First-principles data

LuPt2B in P6222, No. 180 was studied in r²SCAN, where its spectral reflectance R(λ) at 450 nm equals 44 %, its spectral reflectance R(λ) at 550 nm equals 49 %, its spectral reflectance R(λ) at 633 nm equals 46 % and its spectral reflectance R(λ) at 650 nm equals 47 %.
Within r²SCAN, Y2MgCBi in P4/mmm, No. 123 is found to have a spectral reflectance R(λ) at 450 nm of 40 %, a spectral reflectance R(λ) at 550 nm of 40 %, a spectral reflectance R(λ) at 633 nm of 38 % and a spectral reflectance R(λ) at 650 nm of 38 %.
CoNi2 in I4/mmm, No. 139 was studied in r²SCAN, where its spectral reflectance R(λ) at 450 nm equals 66 %, its spectral reflectance R(λ) at 550 nm equals 65 %, its spectral reflectance R(λ) at 633 nm equals 65 % and its spectral reflectance R(λ) at 650 nm equals 65 %.
Within r²SCAN, ScMgIr2Ga2 in P-3m1, No. 164 is found to have a spectral reflectance R(λ) at 450 nm of 48 %, a spectral reflectance R(λ) at 550 nm of 57 %, a spectral reflectance R(λ) at 633 nm of 58 % and a spectral reflectance R(λ) at 650 nm of 58 %.